When Y2Cu3Au [Imm2] is calculated with DFT-r2SCAN, the unscreened free-electron (Drude) plasma energy is 4.07 eV, the unscreened plasma energy (minimum over polarisation directions) is 3.48 eV, the position of the lowest plasmon resonance is 11.99 eV, the negative of the ratio of the real to the imaginary part of the permittivity at 633 nm is 0.85, the solar absorptance α_s (opaque) is 34 % and the visible light transmission (VLT) through a 10 nm film is 39 %.